DFT results

Compound & Space group & System & Theory & Volume per atom [A^3/atom] \\
\hline
TlAgS & No. 187 & - & MACE-MPA-0 (machine-learned potential) & 25.8 \\
AlZn$_3$GaSe$_6$ & No. 160 & - & PET-OMAD-S+D3(BJ) (machine-learned potential) & 21.6 \\
Cu2MgSiTe4 & #121 & - & r²SCAN & 27.8 \\
C10H6Cl2N4 & P-1 & - & r2SCAN+D3(BJ) & 11.4 \\
CoIn$_8$ & No. 189 & biaxially strained by +0.75% in the (0001) plane & PET-OMat-S (machine-learned potential) & 24.7 \\
PdC & P21/m & no spin & r2SCAN+rVV10 & 11.7 \\
KAgF$_6$ & No. 166 & P = 4.5 GPa & r²SCAN & 13.1 \\
La$_2$YAu$_3$ & No. 65 & - & r²SCAN & 25.5 \\